DFT results

- Al4VO7 in Cmcm: HSE computed least direct gap 2.61 eV
- BaS2 in C2/c: r²SCAN+rVV10 shear modulus 14.0 GPa, Young's modulus 37.7 GPa, Poisson ratio 0.34, density 3.82 g/cm³, hydrostatic bulk modulus 39.8 GPa, universal anisotropy index 0.87; vs lab value: density 3.84 g/cm³ (YbS2 type, single crystal, X-ray density, X-ray diffraction)
- IOF3 in P2_12_12_1: r²SCAN+rVV10 nearest neighbours (I–O) 1.80 Å, nearest neighbours (I–F) 1.88 Å
- VNi2Ru in I-4m2: r²SCAN field gradient Vzz (V) -2.31 ×10²¹ V/m², field gradient's asymmetry (V) 0.00, quadrupole coupling size (V) 2.91 MHz, highest NQR line (V) 0.624 MHz, field gradient Vzz (Ru) 3.32 ×10²¹ V/m², field gradient's asymmetry (Ru) 0.00
- KZnSb in P-6m2: r²SCAN and r²SCAN+rVV10 electronic permittivity 9.21, ionic permittivity 3.01, refractive index 3.04, birefringence 1.375, reflectance below the gap 0.254, electronic polarisability 16.1 Å³ per formula unit
- BeSiAsP in I212121, at 300 K: r²SCAN median free path (heat carriers) 700 nm, median speed (heat carriers) 3.8 km/s, median lifetime (heat carriers) 170 ps
- LiGa(111) grown on K2O(111), lattice match 3: r²SCAN+rVV10 shortest distance across 1.72 Å, interface dipole 2.39 eV
- ZnTa2O6 in P42/mnm: revPBE electronic permittivity 5.52
- TiMn4Ga in C2/m: r²SCAN net moment 0.0 μB/atom
- Ca2AcRuO6 in Pc: r²SCAN shifted to the HSE06 gap onset of direct absorption at 1 per μm 2.88 eV, computed onset above band gap 0.03 eV, onset of direct absorption at 10 per μm 3.08 eV, direct absorption at 589 nm 0.00 per μm, efficiency of an ideal solar cell 0.5 μm thick by direct absorption 5.5 %
- SrAu2Sn in P63/mmc: r²SCAN field gradient Vzz (Sr) -1.40 ×10²¹ V/m², field gradient's asymmetry (Sr) 0.00, quadrupole coupling size (Sr) 10.3 MHz, highest NQR line (Sr) 1.72 MHz, field gradient Vzz (Sn) -3.42 ×10²¹ V/m², field gradient's asymmetry (Sn) 0.00
- Y2GeSe4 in Fd-3m: r²SCAN+rVV10 mean on site force constant (Y) 117 N/m, mean on site force constant (Ge) 81 N/m, mean on site force constant (Se) 84 N/m
- Ba7PtAu3 in Cm: r²SCAN volume 41 Å³/atom
- LaZn4Si3 in P4/mmm: r²SCAN absorption of a small sphere in water (400 to 700 nm) 12 μm²/μm³, absorption of a small sphere in water (700 to 1350 nm) 2.7 μm²/μm³
- Na5Co2O5 in C2/c: r²SCAN+U mean Bader basin volume (Na) 8.9 Å³, mean Bader basin volume (Co) 14.0 Å³, mean Bader basin volume (O) 18.3 Å³
- BaCa2MgSi2O8 in P-3, Li on Ca's site: r²SCAN with HSE06 band edges (remark: further charges may be stable) zero phonon line (electron capture at charge 0) 5.48 eV, relaxation energy (electron capture at charge 0) 1.46 eV, mean phonon energy (electron capture at charge 0) 63 meV, lower bound on the Huang Rhys factor (electron capture at charge 0) 23.1, classical barrier to nonradiative capture (electron capture at charge 0) 2.75 eV, emission peak if radiative (electron capture at charge 0) 4.02 eV
- ordered Ga0.5Al0.5P0.5Sb0.5 in Pmc2_1, keeping the GaAlAsSb lattice: r²SCAN lowest optical phonon at the zone centre (negative if imaginary) 61.51 cm⁻¹
- amorphous Al69Ba17Hf14 oxide: r²SCAN+rVV10 (remark: a learned potential made the glass; this method failed its lab check; its conductivities tend to be low) Allen-Feldman thermal conductivity (600 K) 0.947 W/(m K)
- Ca2Cr2O7 in P-1: r²SCAN+U mean phonon frequency (Ca) 195 cm-1, mean phonon frequency (Cr) 381 cm-1, mean phonon frequency (O) 419 cm-1
- tetragonal Ag2CdI4 in I-42m, -1.2% isotropic strain within the (100) plane: r²SCAN lowest optical phonon at the zone centre (negative if imaginary) 29.14 cm⁻¹, mean electronic relative permittivity 4.331, long-wavelength refractive index (mean over directions) 2.081
- Cs2ThU3O12 in R-3m: HSE computed band gap 3.8 eV
- Hf5Sn2C3 in R-3m: r²SCAN states at the Fermi level 0.25 per eV per atom
- MnPd6Ag3 in P21/m: r²SCAN electrons per atom (filled shells, Mn 3d) 5.4, band centre from the Fermi level (filled shells, Mn 3d) -3.05 eV, electrons per atom (filled shells, Pd 4d) 9.5, band centre from the Fermi level (filled shells, Pd 4d) -2.16 eV, electrons per atom (filled shells, Ag 4d) 9.8, band centre from the Fermi level (filled shells, Ag 4d) -4.25 eV
- Sc2Se3 in P2_1/m: optB88-vdW (remark: doubtful: it includes the strain energy of another functional's geometry) energy of formation -1.8 eV/atom